Simulation summary

RbGaP in C2/m by SevenNet-l3i5 (machine-learned potential) -> cell volume V (12 atoms) 329.0 Å³
V4WC4N in R-3m by mBEEF -> cell volume (hexagonal axes, Z = 3) 273.5 Å³, volume per atom 9.116 Å³
Rb2TlTaSe4 in I-42m by MACE-MPA-0 (machine-learned potential) -> conventional cell volume 562.9 Å³, number of atoms in the cell 16, volume per atom 35.18 Å³
Hg2Pb3SnS6 in P3m1 by PBEsol -> cell volume V 281.2 Å³, number of formula units Z 1, volume per atom 23.44 Å³